Simulation summary

crystal  symmetry  system  method  remark  result
GaIn₃PSb₃  No. 160  at 1 GPa  DFT-PBEsol  -  near-Fermi-level density of states (DOS, window half-width ≈ 0.2 eV) 0.044 states/eV per atom
Al₄GeO₈  No. 12  -  Boltzmann equation in r²SCAN  -  coherence fraction κ_C/(κ_P + κ_C) at 300 K from r2SCAN BTE calculations 1.81 %; κ_L,max/κ_L,min (r2SCAN, 300 K) 2.54; lattice thermal conductivity along the least conductive direction at 300 K (r2SCAN) 16.27 W/(m K); mean relative phonon linewidth at 300 K (r2SCAN) 0.8 %; κ_l,avg (300 K, phonon BTE, r2SCAN) 26.95 W/(m K)
CdP2  Pna21  at 600 K  DFT-r2SCAN  -  third- to second-order force ratio F_3/F_2 in percent at classical thermal displacements 25; percent of heat-carrying phonon scattering due to four-phonon processes 17; off-diagonal contribution to lattice thermal conductivity in percent 2
AuK₅O₂Br₂  No. 55  -  r²SCAN+rVV10  -  average QTAIM atomic volume of K 20.6 Å³; average QTAIM atomic volume of Au 30.6 Å³; average QTAIM atomic volume of O 16.7 Å³; average QTAIM atomic volume of Br 43.3 Å³
Ba2Mn2O5  Pbam  -  r²SCAN+U  -  G 75.5 GPa; Young modulus 187 GPa; Poisson coefficient 0.24; theoretical density 6.08 g cm⁻³; bulk modulus 117 GPa; A_U 0.06
CaYbI4  C2/m  -  r²SCAN+rVV10  -  nearest-neighbour bond length d(Yb–I) 3.11 angstrom; nearest-neighbour bond length d(Ca–I) 3.12 angstrom
orthorhombic CuS  Cmcm  -  DFT-r2SCAN  -  resistivity ρ_a at T = 300 K 21 μΩ-cm; 300 K resistivity in the b direction 23 μΩ-cm; electrical resistivity along the c axis at 300 K 200 μΩ-cm
Rh₂Co₃  No. 71  -  DFT-r2SCAN  -  Co 3d contribution to N(E_F) in states per eV per Co atom 0.65; Rh 4d contribution to N(E_F) in states per eV per Rh atom 0.62
Im-3m V(110) on Ia-3 Gd2O3(110), fit 2  -  -  r²SCAN+rVV10 with HSE06 band edges  this method failed a lab check: a barrier's change between two metals on one substrate; 4f levels left out  electron injection barrier 0.917 eV; hole injection barrier 4.47 eV
AuVHf₂  No. 123  -  rSCAN  -  avg. Fermi velocity v_F 3.438 10⁵ m/s
AlMgLa  No. 194  -  DFT-r2SCAN  -  R(450 nm) 66 %; R(550 nm) 63 %; R(633 nm) 58 %; R(650 nm) 57 %
Ti2Ta2C3  C2/m  -  DFT-r2SCAN  -  Ti 3d contribution to N(E_F) in states per eV per Ti atom 0.38; Ta 5d contribution to N(E_F) in states per eV per Ta atom 0.51; C 2p contribution to N(E_F) in states per eV per C atom 0.064
Ta₄ScC₄  No. 87  -  DFT-r2SCAN  -  Sc 3d electron count per atom (filled states) 1.9; barycentre of the filled part of the Sc 3d band referenced to the Fermi energy -2.90 eV; Ta 5d electron count per atom (filled states) 3.8; C 2p electron count per atom (filled states) 3.3; barycentre of the filled part of the C 2p band referenced to the Fermi energy -4.80 eV
cubic Laves phase uranium dialuminide  -  (100) face, terminated by 2 Al over U and, on the other side, terminated by U over 2 Al  DFT-r2SCAN  -  mean E_surf 1.57 J m-2; average tensile surface stress (τ_11 + τ_22)/2 1.1 N/m
Tb5Si3B  P63/mcm  (0001) surface, ending in half a plane of Tb2B over Tb3Si3  DFT-r2SCAN  -  azimuthally averaged tensile surface stress -0.3 N/m
Zr₄Hf₄Sc  No. 139  -  DFT-r2SCAN  -  R(450 nm) 49 %; R(550 nm) 52 %; R(633 nm) 58 %; R(650 nm) 59 %